r²SCAN predicts that CdNaKTe2 (I-4m2) has a highest zone-centre vibration of the computed cell of 219.7 cm⁻¹.
r2SCAN+rVV10 gives Al3SbO6 (Cmc21) a theoretical least direct gap of 3.65 eV.
r²SCAN predicts that KCsCN2 (Cm) has an energy above hull of 38 meV/atom, a cohesive energy of 4.29 eV/atom and a density of 3.21 g/cm³.
r2SCAN+U gives Li3Fe2(PO4)2F2 (P-1) a largest spin moment within a sphere of 4.04 μB.
DD-RSH-CAM predicts that C_O in xenotime YPO4 (remark: further charges may be stable) has a transition level above valence band (-1/-2) of 6.83 eV and a transition level below conduction band (-1/-2) of 3.21 eV.
r2SCAN+rVV10 predicts that NaCs2 (P63/mmc) has a density of 1.77 g/cm³, an energy above competing phases of 61 meV/atom, a cohesive energy of 0.84 eV/atom and a states at Fermi level of 0.69 per eV per atom.
r²SCAN predicts that the (001) W2Ti surface (I4/mmm) (d_slab = 14.2 Å) has a surface energy of 4.57 J/m².
HSE predicts that CdSiN2 (I-42d) (+2.4% biaxial strain in the (001) plane) has a theoretical smallest direct gap of 3.498 eV, an energy relative to the unstrained cell of 8.817 meV/atom and a mean in-plane stress, positive in tension of 4.924 GPa.
r²SCAN predicts that YMn2BC (Cm) (remark: metallic, and in good metals electrons carry most of the heat) has a bulk over shear modulus of 1.33, a longitudinal sound speed of 6.79 km/s, a transverse sound speed of 4.16 km/s, a mean sound speed of 4.59 km/s, a Debye temperature of 592 K and a minimum lattice thermal conductivity of 1.6 W/(m K).
r2SCAN+rVV10 gives MnMg3Se4 (Pmn21) (T = 300 K) a lattice thermal conductivity (a) of 12 W/(m K), a lattice thermal conductivity (b) of 12 W/(m K) and a lattice thermal conductivity (c) of 14 W/(m K).
GGA-PBEsol predicts that Ta2NbAsP2 (Amm2) has a lowest optical phonon at the zone centre (negative if imaginary) of 133.3 cm⁻¹.
r²SCAN predicts that HfCuTlSe3 (Cmcm) (T = 300 K) has a lattice thermal conductivity of 0.91 W/(m K), an isotopically pure lattice thermal conductivity of 0.91 W/(m K), a lattice thermal conductivity in 100 nm grains of 0.82 W/(m K), a lattice thermal diffusivity of 0.54 mm²/s, an isochoric heat capacity of 1.68 MJ/(m³ K) and a heat capacity weighted anharmonic linewidth percent of frequency of 4.9.
SG4 predicts that Ag3Mg (I4/mmm) has a density of states within about 0.2 eV of the Fermi level of 0.282 states/eV per atom, a mean Fermi velocity of 12.79 10⁵ m/s, a Drude plasma energy (mean over directions) of 8.563 eV, a Drude plasma energy (in the basal plane) of 8.453 eV, a Drude plasma energy (along c) of 8.778 eV and a resistivity times mean free path, ρλ (mean over directions) of 8.808 10⁻¹⁶ Ω m².
r²SCAN predicts that SnZn2Mg3 (P4/mmm) has an interband ε2 (3 eV) of 9.1 and an interband ε2 (5 eV) of 2.1.
DFT-LDA predicts that GeSi5 (I-4m2) has a theoretical band gap of 0.45 eV.
r2SCAN+U gives CsNpS2O8 (P21/c) an other spins edge below the valence band top of 2.37 eV and an other spins edge above the conduction band bottom of 0.82 eV.